cubic Hf3GeO8 (space group P-43m); r²SCAN; Fröhlich α (electrons): 2.97; electron polaron binding energy: 223 meV; conduction-band polaron mass: 3.0 m₀; Fröhlich electron-phonon coupling parameter for holes: 5.21; polaronic binding energy of a hole: 407 meV; mean energy of the longitudinal polar phonons: 72 meV
orthorhombic LaAu (space group Pnma); r²SCAN; average on-site IFC (La): 70 N/m; average on-site IFC (Au): 57 N/m
tetragonal Ta4CoAs (space group I422); r²SCAN; stiffness coefficient c11: 392 GPa; stiffness coefficient c12: 161 GPa; stiffness coefficient c13: 131 GPa; stiffness coefficient c33: 401 GPa; stiffness coefficient c44: 127 GPa; stiffness coefficient c66: 135 GPa
rhombohedral Cu2ZnSi (space group R3m); r²SCAN; heat of formation: 0.0 eV/atom
cubic Sc(BH4)3 (space group Fm-3c); r²SCAN; mean atomic volume: 9 Å3/atom
ilmenite-type CaSnO3(0001) grown on hexagonal BeO(0001)A; r2SCAN+rVV10 with HSE06 band edges; valence-band offset (CaSnO3 minus BeO): -1.60 eV; conduction-band offset (CaSnO3 minus BeO): -6.39 eV
orthorhombic Th2Cu2Pb (space group Cmmm); r²SCAN; bulk modulus: 84 GPa
orthorhombic CsFeO2 (space group Pbca); r2SCAN+U; mean atomic volume: 18 Å3/atom
rock-salt DySe(111) surface, terminated by a half-occupied layer of Se, with Dy beneath; r²SCAN; shift of the outer Se atoms toward the vacuum, relative to the slab midplane: -0.05 Å
orthorhombic Li2NiMn(PO4)2 (space group Pmc2_1); r2SCAN+U; net magnetization: 0.2 μ_B/atom
hexagonal Mg6PdSn2 (space group P-62m); r²SCAN; ρλ along the worst axis: 25.5 ×10⁻¹⁶ Ω m²
rhombohedral ordered In0.4Ga0.6As0.4Sb0.6 (space group R3m), -0.5% biaxial strain in the (10-10) plane; r²SCAN; mean atomic volume: 29 Å3/atom
Sr2RhN (space group P4/mmm), (001) surface, ending in half a plane of Rh over Sr2N; r2SCAN+rVV10; shift of the outer Rh atoms toward the vacuum, relative to the slab midplane: -0.09 Å
monoclinic SiO2 (space group Cc); r²SCAN (remark: signs depend on the cell's orientation); linear EO (Pockels) coefficient r42: 0.12 pm/V; linear EO (Pockels) coefficient r51: -0.10 pm/V; linear EO (Pockels) coefficient r13: -0.10 pm/V; linear EO (Pockels) coefficient r33: -0.01 pm/V
TiAsPO6F2 (space group P3m1); r2SCAN+D3(BJ) (remark: doubtful); CBM effective mass: 1.24 m₀
rhombohedral NiZrO3 (space group R-3), +0.5% biaxial strain in the (10-10) plane; MACE-MPA-0 (machine-learned potential); total energy per atom referenced to zero strain: 0.429 meV atom⁻¹; average in-plane stress (tensile positive): 1.155 GPa
TiTaNbOx glass (Ti:Ta:Nb = 37:33:30); r2SCAN+rVV10 (remark: a learned potential made the glass); average BEC of Nb: 6.24 e; average BEC of O: -2.56 e; average BEC of Ta: 6.51 e; average BEC of Ti: 5.20 e
triclinic Na2Se2O7 (space group P-1), at 300 K; r²SCAN; volumetric heat capacity at constant volume: 2.23 MJ/(m³ K)
tetragonal BiCu2GaSe4 (space group I-42m); r2SCAN+rVV10; calculated energy gap: 0.4 eV
Ta2CoAl3 (space group R-3m); r2SCAN+SOC; mean atomic volume: 15 Å3/atom
orthorhombic Sc2ZrNiCu2In3 (space group Amm2); r²SCAN; Sc 3d electron count per atom (filled states): 1.9; centroid of the occupied Sc 3d PDOS (E_F = 0): -1.77 eV; Zr 4d electron count per atom (filled states): 3.1; centroid of the occupied Zr 4d PDOS (E_F = 0): -1.93 eV; Ni 3d electron count per atom (filled states): 8.9; centroid of the occupied Ni 3d PDOS (E_F = 0): -1.80 eV
ZnAlAsSe (space group R3m); GW (G0W0 from r2SCAN); calculated energy gap: 2.8 eV
NbIr4Zn3 (space group P4/mmm); r²SCAN; wavelength of the dip in reflectivity: 670 nm; reflectivity at the dip wavelength: 48 %
tetragonal TiPd3Pt4 (space group I4/mmm); r²SCAN; Ti 3d electron count per atom (filled states): 2.7; centroid of the occupied Ti 3d PDOS (E_F = 0): -3.01 eV; Pd 4d electron count per atom (filled states): 9.3; centroid of the occupied Pd 4d PDOS (E_F = 0): -2.92 eV; Pt 5d electron count per atom (filled states): 9.0; centroid of the occupied Pt 5d PDOS (E_F = 0): -3.37 eV